Calculated properties

Q: What does HSE06 with spin–orbit coupling give for n-type carriers in Ca2Mg2GeSi (P4mm, tetragonal)?
A: The S (300 K, doping 1e+18 cm⁻³) is -521 μV/K, the S (300 K, doping 1e+19 cm⁻³) is -325 μV/K, the S (300 K, doping 1e+20 cm⁻³) is -143 μV/K and the S (300 K, doping 1e+21 cm⁻³) is -45 μV/K.

Task: estimate the r²SCAN with spin–orbit coupling result for holes in ScNb3(PO4)6 (R3) (remark: The holes are so heavy that they may hop rather than move in bands, which the calculation assumes).
Answer: S (300 K, doping 1e+18 cm⁻³) 768 μV/K, S (300 K, doping 1e+19 cm⁻³) 570 μV/K, S (300 K, doping 1e+20 cm⁻³) 371 μV/K and S (300 K, doping 1e+21 cm⁻³) 169 μV/K

Q: What does r²SCAN with spin–orbit coupling give for n-type carriers in SrBiF5 (C2/c, monoclinic)?
A: The S (300 K, doping 1e+18 cm⁻³) is -707 μV/K, the S (300 K, doping 1e+19 cm⁻³) is -509 μV/K, the S (300 K, doping 1e+20 cm⁻³) is -310 μV/K and the S (300 K, doping 1e+21 cm⁻³) is -117 μV/K.

Q: What does r²SCAN with spin–orbit coupling give for n-type carriers in BaSrAg2S2F2 (P4mm, tetragonal)?
A: The S (300 K, doping 1e+18 cm⁻³) is -378 μV/K, the S (300 K, doping 1e+19 cm⁻³) is -190 μV/K and the S (300 K, doping 1e+20 cm⁻³) is -59 μV/K.

Q: What does HSE06 with spin–orbit coupling give for n-type carriers in orthorhombic SrBi2Ta2O9 (Cmc21, orthorhombic)?
A: The S (300 K, doping 1e+18 cm⁻³) is -476 μV/K, the S (300 K, doping 1e+19 cm⁻³) is -280 μV/K, the S (300 K, doping 1e+20 cm⁻³) is -113 μV/K and the S (300 K, doping 1e+21 cm⁻³) is -32 μV/K.

Q: What does HSE06 with spin–orbit coupling give for mobile holes (h⁺) in Sr4Zr3O10 (I4/mmm, tetragonal)?
A: The S (300 K, doping 1e+18 cm⁻³) is 620 μV/K, the S (300 K, doping 1e+19 cm⁻³) is 423 μV/K, the S (300 K, doping 1e+20 cm⁻³) is 240 μV/K and the S (300 K, doping 1e+21 cm⁻³) is 122 μV/K.

Task: estimate the HSE06 with spin–orbit coupling result for n-type carriers in cinnabar HgTe.
Answer: S (300 K, doping 1e+18 cm⁻³) -354 μV/K, S (300 K, doping 1e+19 cm⁻³) -183 μV/K and S (300 K, doping 1e+20 cm⁻³) -104 μV/K

Task: estimate the r²SCAN with spin–orbit coupling result for electrons in TmMoO4Cl (C2/m).
Answer: S (300 K, doping 1e+18 cm⁻³) -547 μV/K, S (300 K, doping 1e+19 cm⁻³) -350 μV/K, S (300 K, doping 1e+20 cm⁻³) -165 μV/K and S (300 K, doping 1e+21 cm⁻³) -43 μV/K

Task: estimate the HSE06 with spin–orbit coupling result for n-type carriers in Sr7Sn(BO3)6 (R-3, rhombohedral).
Answer: S (300 K, doping 1e+18 cm⁻³) -430 μV/K, S (300 K, doping 1e+19 cm⁻³) -237 μV/K, S (300 K, doping 1e+20 cm⁻³) -83 μV/K and S (300 K, doping 1e+21 cm⁻³) -16 μV/K

Q: What does r²SCAN with spin–orbit coupling give for mobile holes (h⁺) in Hf2TiO6 (P42/mnm, tetragonal)?
A: The S (300 K, doping 1e+18 cm⁻³) is 587 μV/K, the S (300 K, doping 1e+19 cm⁻³) is 389 μV/K, the S (300 K, doping 1e+20 cm⁻³) is 199 μV/K and the S (300 K, doping 1e+21 cm⁻³) is 58 μV/K.

Task: estimate the r²SCAN with spin–orbit coupling result for n-type carriers in AgGaTeSe (I212121, orthorhombic) (remark: The undoped crystal's own electrons and holes change the coefficient by 10 μV/K or more up to 10¹⁸ per cm³ at 900 K, and the second set's often at heavier doping and lower temperature too. Those values hang on the gap, and on giving electrons and holes the same relaxation time. r2SCAN usually makes a gap too narrow. HSE06 gives these bands a gap of 1.18 eV).
Answer: S (300 K, doping 1e+18 cm⁻³) -196 μV/K and S (300 K, doping 1e+19 cm⁻³) -65 μV/K

Task: estimate the HSE06 with spin–orbit coupling result for mobile holes (h⁺) in HfZr2N4 (Cmcm, orthorhombic).
Answer: S (300 K, doping 1e+18 cm⁻³) 510 μV/K, S (300 K, doping 1e+19 cm⁻³) 315 μV/K, S (300 K, doping 1e+20 cm⁻³) 147 μV/K and S (300 K, doping 1e+21 cm⁻³) 42 μV/K

Task: estimate the HSE06 with spin–orbit coupling result for n-type carriers in LiNb3O8 (P21/c, monoclinic).
Answer: S (300 K, doping 1e+18 cm⁻³) -681 μV/K, S (300 K, doping 1e+19 cm⁻³) -482 μV/K, S (300 K, doping 1e+20 cm⁻³) -287 μV/K and S (300 K, doping 1e+21 cm⁻³) -108 μV/K

Task: estimate the HSE06 with spin–orbit coupling result for electrons in cubic Na3Sb (Fm-3m).
Answer: S (300 K, doping 1e+18 cm⁻³) -250 μV/K, S (300 K, doping 1e+19 cm⁻³) -156 μV/K and S (300 K, doping 1e+20 cm⁻³) -75 μV/K

Q: What does HSE06 with spin–orbit coupling give for holes in Ba3SrMg2Si4O14 (Cm) (remark: The holes are so heavy that they may hop rather than move in bands, which the calculation assumes)?
A: The S (300 K, doping 1e+18 cm⁻³) is 752 μV/K, the S (300 K, doping 1e+19 cm⁻³) is 554 μV/K, the S (300 K, doping 1e+20 cm⁻³) is 356 μV/K and the S (300 K, doping 1e+21 cm⁻³) is 166 μV/K.

Task: estimate the HSE06 with spin–orbit coupling result for n-type carriers in GeTe (Pnma, orthorhombic).
Answer: S (300 K, doping 1e+18 cm⁻³) -453 μV/K, S (300 K, doping 1e+19 cm⁻³) -257 μV/K, S (300 K, doping 1e+20 cm⁻³) -84 μV/K and S (300 K, doping 1e+21 cm⁻³) -30 μV/K

Task: estimate the HSE06 with spin–orbit coupling result for mobile holes (h⁺) in Ba3ZnO4 (R-3c, rhombohedral).
Answer: S (300 K, doping 1e+18 cm⁻³) 662 μV/K, S (300 K, doping 1e+19 cm⁻³) 465 μV/K, S (300 K, doping 1e+20 cm⁻³) 273 μV/K and S (300 K, doping 1e+21 cm⁻³) 108 μV/K

Q: What does HSE06 with spin–orbit coupling give for electrons in Ba3Cd2Sb4 (C2/m)?
A: The S (300 K, doping 1e+18 cm⁻³) is -23 μV/K, the S (300 K, doping 1e+19 cm⁻³) is -28 μV/K, the S (300 K, doping 1e+20 cm⁻³) is -49 μV/K and the S (300 K, doping 1e+21 cm⁻³) is -8 μV/K.

Q: What does HSE06 with spin–orbit coupling give for mobile holes (h⁺) in cubic double perovskite Ba2YTaO6?
A: The S (300 K, doping 1e+18 cm⁻³) is 744 μV/K, the S (300 K, doping 1e+19 cm⁻³) is 546 μV/K, the S (300 K, doping 1e+20 cm⁻³) is 349 μV/K and the S (300 K, doping 1e+21 cm⁻³) is 163 μV/K.

Q: What does r²SCAN with spin–orbit coupling give for mobile holes (h⁺) in TaNiTe5 (Cmcm, orthorhombic) (remark: The undoped crystal's own electrons and holes change the coefficient by 10 μV/K or more up to 10²¹ per cm³ at 300 K, up to 10²¹ at 600 K and up to 10²¹ at 900 K, and the second set's often at heavier doping and lower temperature too. Those values, of which some even have their sign reversed, hang on the overlap, and on giving electrons and holes the same relaxation time. r2SCAN can close a real gap. HSE06 gives these bands no gap)?
A: The S (300 K, doping 1e+18 cm⁻³) is -1 μV/K, the S (300 K, doping 1e+19 cm⁻³) is -1 μV/K, the S (300 K, doping 1e+20 cm⁻³) is -2 μV/K and the S (300 K, doping 1e+21 cm⁻³) is -2 μV/K.

Q: What does r²SCAN with spin–orbit coupling give for n-type carriers in Y2Ti2O5Se2 (I4/mmm, tetragonal) (remark: The undoped crystal's own electrons and holes change the coefficient by 10 μV/K or more up to 10¹⁹ per cm³ at 600 K and up to 10²⁰ at 900 K, and the second set's often at heavier doping and lower temperature too. Those values hang on the gap, and on giving electrons and holes the same relaxation time. r2SCAN usually makes a gap too narrow. HSE06 gives these bands a gap of 1.13 eV)?
A: The S (300 K, doping 1e+18 cm⁻³) is -565 μV/K, the S (300 K, doping 1e+19 cm⁻³) is -368 μV/K, the S (300 K, doping 1e+20 cm⁻³) is -175 μV/K and the S (300 K, doping 1e+21 cm⁻³) is -31 μV/K.

Task: estimate the r²SCAN with spin–orbit coupling result for mobile holes (h⁺) in La5GaTe8 (I-4, tetragonal) (remark: The undoped crystal's own electrons and holes change the coefficient by 10 μV/K or more up to 10¹⁸ per cm³ at 900 K, and the second set's often at heavier doping and lower temperature too. Those values hang on the gap, and on giving electrons and holes the same relaxation time. r2SCAN usually makes a gap too narrow. HSE06 gives these bands a gap of 1.38 eV).
Answer: S (300 K, doping 1e+18 cm⁻³) 574 μV/K, S (300 K, doping 1e+19 cm⁻³) 376 μV/K, S (300 K, doping 1e+20 cm⁻³) 183 μV/K and S (300 K, doping 1e+21 cm⁻³) 41 μV/K

Task: estimate the HSE06 with spin–orbit coupling result for holes in Cu2HgSnTe4 (I-42m).
Answer: S (300 K, doping 1e+18 cm⁻³) 327 μV/K, S (300 K, doping 1e+19 cm⁻³) 185 μV/K, S (300 K, doping 1e+20 cm⁻³) 88 μV/K and S (300 K, doping 1e+21 cm⁻³) 28 μV/K

Q: What does HSE06 with spin–orbit coupling give for mobile holes (h⁺) in AlN (R3m, rhombohedral)?
A: The S (300 K, doping 1e+18 cm⁻³) is 615 μV/K, the S (300 K, doping 1e+19 cm⁻³) is 418 μV/K, the S (300 K, doping 1e+20 cm⁻³) is 238 μV/K and the S (300 K, doping 1e+21 cm⁻³) is 113 μV/K.

Task: estimate the r²SCAN with spin–orbit coupling result for n-type carriers in CeHf7O16 (P1, triclinic) (remark: The undoped crystal's own electrons and holes change the coefficient by 10 μV/K or more up to 10¹⁸ per cm³ at 900 K, and the second set's often at heavier doping and lower temperature too. Those values hang on the gap, and on giving electrons and holes the same relaxation time. r2SCAN usually makes a gap too narrow. HSE06 gives these bands a gap of 3.56 eV; The electrons are so heavy that they may hop rather than move in bands, which the calculation assumes).
Answer: S (300 K, doping 1e+18 cm⁻³) -770 μV/K, S (300 K, doping 1e+19 cm⁻³) -572 μV/K, S (300 K, doping 1e+20 cm⁻³) -372 μV/K and S (300 K, doping 1e+21 cm⁻³) -164 μV/K

Task: estimate the r²SCAN with spin–orbit coupling result for holes in ZnSn2O5 (Cmcm).
Answer: S (300 K, doping 1e+18 cm⁻³) 701 μV/K, S (300 K, doping 1e+19 cm⁻³) 503 μV/K and S (300 K, doping 1e+20 cm⁻³) 306 μV/K

Task: estimate the HSE06 with spin–orbit coupling result for holes in (NH4)2SrFe(CN)6 (P21/c) (remark: The holes are so heavy that they may hop rather than move in bands, which the calculation assumes).
Answer: S (300 K, doping 1e+18 cm⁻³) 759 μV/K, S (300 K, doping 1e+19 cm⁻³) 560 μV/K, S (300 K, doping 1e+20 cm⁻³) 362 μV/K and S (300 K, doping 1e+21 cm⁻³) 168 μV/K

Q: What does r²SCAN with spin–orbit coupling give for electrons in LiNiH3 (Pm-3m) (remark: The undoped crystal's own electrons and holes change the coefficient by 10 μV/K or more up to 10²¹ per cm³ at 300 K, up to 10²¹ at 600 K and up to 10²¹ at 900 K, and the second set's often at heavier doping and lower temperature too. Those values hang on the overlap, and on giving electrons and holes the same relaxation time. r2SCAN can close a real gap. HSE06 gives these bands no gap)?
A: The S (300 K, doping 1e+18 cm⁻³) is -1 μV/K, the S (300 K, doping 1e+19 cm⁻³) is -1 μV/K, the S (300 K, doping 1e+20 cm⁻³) is -2 μV/K and the S (300 K, doping 1e+21 cm⁻³) is -2 μV/K.

Q: What does HSE06 with spin–orbit coupling give for mobile holes (h⁺) in MgHg3Te4 (P-43m, cubic)?
A: The S (300 K, doping 1e+18 cm⁻³) is 456 μV/K, the S (300 K, doping 1e+19 cm⁻³) is 262 μV/K, the S (300 K, doping 1e+20 cm⁻³) is 99 μV/K and the S (300 K, doping 1e+21 cm⁻³) is 28 μV/K.

Q: What does r²SCAN with spin–orbit coupling give for holes in TmBi2O4I (P4/mmm)?
A: The S (300 K, doping 1e+18 cm⁻³) is 611 μV/K, the S (300 K, doping 1e+19 cm⁻³) is 412 μV/K, the S (300 K, doping 1e+20 cm⁻³) is 215 μV/K and the S (300 K, doping 1e+21 cm⁻³) is 52 μV/K.

Q: What does HSE06 with spin–orbit coupling give for mobile holes (h⁺) in NaSr3TaO6 (R-3c, rhombohedral)?
A: The S (300 K, doping 1e+18 cm⁻³) is 736 μV/K, the S (300 K, doping 1e+19 cm⁻³) is 538 μV/K, the S (300 K, doping 1e+20 cm⁻³) is 340 μV/K and the S (300 K, doping 1e+21 cm⁻³) is 150 μV/K.

Q: What does HSE06 with spin–orbit coupling give for n-type carriers in LaPdAs (P63/mmc, hexagonal)?
A: The S (300 K, doping 1e+19 cm⁻³) is -10 μV/K, the S (300 K, doping 1e+20 cm⁻³) is -17 μV/K and the S (300 K, doping 1e+21 cm⁻³) is -37 μV/K.